Simulation summary

r²SCAN+rVV10 gives Cs2I3Br [C2/m] a lowest optical vibration at Γ of 41 cm⁻¹ and a highest vibration at Γ, with the longitudinal shift of 167 cm⁻¹. r²SCAN+rVV10 gives KI3Cl2 [C2, #5] a lowest optical vibration at Γ of 28 cm⁻¹ and a highest vibration at Γ, with the longitudinal shift of 263 cm⁻¹. r²SCAN+rVV10 predicts that Tl3Ag2SbTe4 [C2/m, #12] has a lowest optical vibration at Γ of 27 cm⁻¹ and a top vibration frequency of 139 cm⁻¹. r²SCAN+rVV10 predicts that BaSnP2Se6 [P21, #4] has a lowest optical vibration at Γ of 39 cm⁻¹, a highest vibration at Γ, with the longitudinal shift of 484 cm⁻¹ and a mean frequency of the polar vibrations of 61 cm⁻¹. r²SCAN+rVV10 gives PbF2 [Fm-3m, #225] a lowest optical vibration at Γ of 115 cm⁻¹, a highest vibration at Γ, with the longitudinal shift of 333 cm⁻¹ and a least principal static permittivity of 26.89. r²SCAN+rVV10 gives KPt2Se3 [R-3m, #166] a lowest optical vibration at Γ of 53 cm⁻¹ and a highest vibration at Γ, with the longitudinal shift of 232 cm⁻¹. r²SCAN+rVV10 predicts that BaMg2P2 [P-3m1, #164] has a lowest optical vibration at Γ of 108 cm⁻¹ and a highest vibration at Γ, with the longitudinal shift of 372 cm⁻¹. r²SCAN+rVV10 predicts that Ge2As2Se3S2 [P-3m1, #164] has a lowest optical vibration at Γ of -110 cm⁻¹ and a highest vibration at Γ, with the longitudinal shift of 285 cm⁻¹. DFT (PBEsol) predicts that CaRu3B2 [P6/mmm, #191] has a lowest optical vibration at Γ of -108 cm⁻¹ and a highest vibration at Γ, without the longitudinal shift of 621 cm⁻¹. r²SCAN+rVV10 gives MgInCl3 [R-3c, #167] a lowest optical vibration at Γ of -13 cm⁻¹ and a highest vibration at Γ, with the longitudinal shift of 338 cm⁻¹. r²SCAN+rVV10 gives Rb6ZnTe4 [P63mc, #186] a lowest optical vibration at Γ of 35 cm⁻¹, a highest vibration at Γ, with the longitudinal shift of 154 cm⁻¹ and a mean frequency of the polar vibrations of 83 cm⁻¹. r²SCAN+rVV10 predicts that ordered As2Te1.5S1.5 [P21, #4] has a lowest optical vibration at Γ of 24 cm⁻¹ and a highest vibration at Γ, with the longitudinal shift of 368 cm⁻¹. r²SCAN+rVV10 predicts that ZnBeSi2O6 [R-3, #148] has a lowest optical vibration at Γ of 51 cm⁻¹ and a highest vibration at Γ, with the longitudinal shift of 1109 cm⁻¹. r²SCAN+rVV10 gives Rb2PdBr4 [P4/mmm, #123] a lowest optical vibration at Γ of 60 cm⁻¹ and a highest vibration at Γ, with the longitudinal shift of 250 cm⁻¹. r²SCAN+rVV10 gives Tl2Hg3S4 [C2/c, #15] a lowest optical vibration at Γ of 20 cm⁻¹ and a highest vibration at Γ, with the longitudinal shift of 352 cm⁻¹. r²SCAN+rVV10 predicts that Na2AlBS4 [I-4, #82] has a lowest optical vibration at Γ of 81 cm⁻¹, a highest vibration at Γ, with the longitudinal shift of 665 cm⁻¹ and a mean frequency of the polar vibrations of 112 cm⁻¹. r²SCAN+rVV10 predicts that RbB2F7 [Cm, #8] has a lowest optical vibration at Γ of -25 cm⁻¹ and a highest vibration at Γ, with the longitudinal shift of 1318 cm⁻¹. r²SCAN+rVV10 predicts that KTaSiS5 [P1, #1] has a lowest optical vibration at Γ of 28 cm⁻¹ and a highest vibration at Γ, with the longitudinal shift of 583 cm⁻¹. DFT (r2SCAN) predicts that Mg3In [Fm-3m, #225] has a lowest optical vibration at Γ of 123 cm⁻¹ and a highest vibration at Γ, without the longitudinal shift of 235 cm⁻¹. r²SCAN+rVV10 gives SbI3 [C2/m, #12] a lowest optical vibration at Γ of 22 cm⁻¹, a highest vibration at Γ, with the longitudinal shift of 200 cm⁻¹ and a mean frequency of the polar vibrations of 42 cm⁻¹. r²SCAN+rVV10 gives LiPF6 [P21/c, #14] a lowest optical vibration at Γ of 39 cm⁻¹ and a highest vibration at Γ, with the longitudinal shift of 955 cm⁻¹. r²SCAN+rVV10 predicts that RbIO2F2 [Pca21, #29] has a lowest optical vibration at Γ of 17 cm⁻¹, a highest vibration at Γ, with the longitudinal shift of 850 cm⁻¹ and a mean frequency of the polar vibrations of 85 cm⁻¹. r²SCAN+D4 gives Hg3(SCN)2 [C2/m, #12] a lowest optical vibration at Γ of 18 cm⁻¹ and a highest vibration at Γ, with the longitudinal shift of 2154 cm⁻¹. r²SCAN+rVV10 gives ThCu2P2 [P-3m1, #164] a lowest optical vibration at Γ of 86 cm⁻¹, a highest vibration at Γ, with the longitudinal shift of 340 cm⁻¹ and a mean frequency of the polar vibrations of 159 cm⁻¹. r²SCAN+rVV10 gives Tl2CdSnTe4 [I-42m, #121] a lowest optical vibration at Γ of 25 cm⁻¹ and a top vibration frequency of 194 cm⁻¹. r²SCAN+rVV10 predicts that CsLuS2 [R-3m, #166] has a lowest optical vibration at Γ of 59 cm⁻¹ and a top vibration frequency of 297 cm⁻¹. r²SCAN+rVV10 predicts that Na7TaAs4 [P-43m] has a lowest optical vibration at Γ of 47 cm⁻¹ and a top vibration frequency of 270 cm⁻¹. r²SCAN+rVV10 gives InBr [Cmcm, #63] a lowest optical vibration at Γ of 22 cm⁻¹ and a highest vibration at Γ, with the longitudinal shift of 141 cm⁻¹. r²SCAN+rVV10 predicts that Ba4P2O [I4mm, #107] has a lowest optical vibration at Γ of 20 cm⁻¹, a highest vibration at Γ, with the longitudinal shift of 323 cm⁻¹ and a mean frequency of the polar vibrations of 24 cm⁻¹. r²SCAN+rVV10 predicts that Rb2MoSe4 [P21/m] has a lowest optical vibration at Γ of 32 cm⁻¹ and a highest vibration at Γ, with the longitudinal shift of 365 cm⁻¹. DFT (r2SCAN) gives Sc2Sn7 [Pmmn, #59] a lowest optical vibration at Γ of 17 cm⁻¹ and a highest vibration at Γ, without the longitudinal shift of 213 cm⁻¹. DFT (r2SCAN) gives Th2PoTe [Fm-3m, #225] a lowest optical vibration at Γ of 93 cm⁻¹ and a highest vibration at Γ, without the longitudinal shift of 111 cm⁻¹.